DFT results

## GaAl5N6 (space group P31m, No. 157)
PBEsol results
hole conductivity effective mass (directional harmonic mean): 0.680 mₑ
Voigt–Reuss–Hill shear modulus: 117.5 GPa
polycrystalline Young's modulus (Hill): 294.8 GPa
C11: 374.2 GPa
C12: 135.4 GPa

## GaAl6BN8 (space group P3m1, No. 156), at the lattice parameters of InAl6BN8
SCAN results
hole conductivity effective mass (directional harmonic mean): 0.724 mₑ

## scheelite-type CaMoO4, (100)-plane biaxial strain: +1.6%
BEEF-vdW results
hole conductivity effective mass (directional harmonic mean): 2.460 mₑ
E(ε) − E(0): 2.220 meV/atom
average in-plane normal stress (+ tensile, − compressive): 1.832 GPa

## YInN2 (space group Pmn2_1, No. 31)
r²SCAN results
remark: doubtful
hole conductivity effective mass (directional harmonic mean): 1.392 mₑ

## Sr2Sn4TeS5 (space group C2, No. 5)
SOGGA results
hole conductivity effective mass (directional harmonic mean): 0.201 mₑ

## Au3AsS4 (space group Pmn2_1, No. 31)
TPSS results
remark: doubtful: the gap is so narrow that the bands may be inverted
hole conductivity effective mass (directional harmonic mean): 0.448 mₑ

## Cd2HgS2Se (space group Imm2, No. 44)
PBEsol results
remark: doubtful: the gap is so narrow that the bands may be inverted
hole conductivity effective mass (directional harmonic mean): 0.082 mₑ

## SrAg2S2 (space group I41/amd), +0.75% uniaxial strain along [100]
r²SCAN results
hole conductivity effective mass (directional harmonic mean): 0.515 mₑ
E(ε) − E(0): 0.189 meV/atom
uniaxial normal stress (compression negative): 0.423 GPa

## WMoO6 (space group R3m)
mTASK results
remark: doubtful
hole conductivity effective mass (directional harmonic mean): 1.644 mₑ

## Rb2ZnSnTe4 (space group I-42m, No. 121), under uniaxial strain of -0.5% in the [001] direction
LDA results
hole conductivity effective mass (directional harmonic mean): 0.678 mₑ

## CsLiZnTe2 (space group P3m1, No. 156)
MVS results
hole conductivity effective mass (directional harmonic mean): 0.617 mₑ

## SrCaHf2O6 (space group P4/mmm, No. 123), at the lattice parameters of SrPbHf2O6
PBEsol results
remark: doubtful
hole conductivity effective mass (directional harmonic mean): 1.267 mₑ

## Sr2ScSbO6 (space group C2/m)
MS2 results
remark: doubtful
hole conductivity effective mass (directional harmonic mean): 1.946 mₑ

## PdPtGe2S4Se2 (space group Cm, No. 8)
LDA results
hole conductivity effective mass (directional harmonic mean): 0.958 mₑ

## ordered ZnSe0.5S0.5 (space group P-4m2, No. 115), superlattice with 1/1 periodicity
r2SCAN+D3(BJ) results
hole conductivity effective mass (directional harmonic mean): 0.362 mₑ

## RbCl3 (space group R-3m)
r²SCAN results
remark: doubtful
hole conductivity effective mass (directional harmonic mean): 2.366 mₑ

## Cd5HgTe6 (space group P31m, No. 157)
PBEsol results
hole conductivity effective mass (directional harmonic mean): 0.122 mₑ
Voigt–Reuss–Hill shear modulus: 13.69 GPa
polycrystalline Young's modulus (Hill): 36.96 GPa
highest Γ-point phonon frequency of the simulation cell: 153.2 cm^-1
enthalpy of mixing ΔH_mix from the P63mc end members CdTe and HgTe: 2.097 meV/atom
polycrystalline Poisson's ratio ν (Hill average): 0.350

## CsGeSbI6 (space group P312, No. 149)
PBEsol results
remark: doubtful
hole conductivity effective mass (directional harmonic mean): 3.478 mₑ

## Ca3HfTi2Ir3Ga3 (space group Imm2, No. 44)
PBEsol results
remark: doubtful
hole conductivity effective mass (directional harmonic mean): 0.873 mₑ

## Y2Zr2S7 (space group Fd-3m, No. 227)
r²SCAN results
remark: doubtful
hole conductivity effective mass (directional harmonic mean): 0.525 mₑ

## KCuC2 (space group P4/mmm, No. 123)
SCAN results
hole conductivity effective mass (directional harmonic mean): 1.014 mₑ

## Pb3CdS4 (space group C2/m, No. 12)
mBJ results
hole conductivity effective mass (directional harmonic mean): 0.357 mₑ

## CaTlSbBr2Cl4 (space group C2, No. 5)
MVS results
hole conductivity effective mass (directional harmonic mean): 1.360 mₑ

## CO2 (space group Pnma, No. 62), external pressure of 0.5 GPa
r2SCAN+D3(BJ) results
hole conductivity effective mass (directional harmonic mean): 3.466 mₑ

## Li4CuBr5 (space group R3m, No. 160)
AM05 results
hole conductivity effective mass (directional harmonic mean): 1.232 mₑ

## Na2Li2SrP2 (space group R-3m)
PBEsol results
hole conductivity effective mass (directional harmonic mean): 0.404 mₑ
Voigt–Reuss–Hill shear modulus: 29.49 GPa
polycrystalline Young's modulus (Hill): 70.01 GPa
C11: 87.89 GPa
C12: 18.45 GPa

## ilmenite-type MgGeO3, under uniaxial strain of -1% in the [0001] direction
r2SCAN+rVV10 results
hole conductivity effective mass (directional harmonic mean): 2.091 mₑ

## Cu2AlGaSe2Te2 (space group C2, No. 5)
PBEsol results
hole conductivity effective mass (directional harmonic mean): 0.170 mₑ
Voigt–Reuss–Hill shear modulus: 27.17 GPa
polycrystalline Young's modulus (Hill): 71.34 GPa
highest Γ-point phonon frequency of the simulation cell: 326.9 cm^-1
enthalpy of mixing ΔH_mix from the I212121 end members CuAlSeTe and CuGaSeTe: 0.549 meV/atom
polycrystalline Poisson's ratio ν (Hill average): 0.313

## wurtzite ZnSe (space group P6_3mc, No. 186), under uniaxial strain of -0.75% in the [1-100] direction
GLLB-SC results
hole conductivity effective mass (directional harmonic mean): 0.340 mₑ
measured: unstrained ZnSe (F-43m): hole mass 0.6 m_e (density-of-states)

## TaIrGe (space group F-43m, No. 216)
SG4 results
hole conductivity effective mass (directional harmonic mean): 0.654 mₑ

## C4Cl3CoO4Pb (space group R3, No. 146), at the lattice parameters of C4Cl3CoO4Ge
HSE06+D3 results
remark: doubtful
hole conductivity effective mass (directional harmonic mean): 3.308 mₑ

## Tl2PbBr4 (space group C2/m), -2.4% uniaxial strain along [100]
GLLB-SC results
hole conductivity effective mass (directional harmonic mean): 0.581 mₑ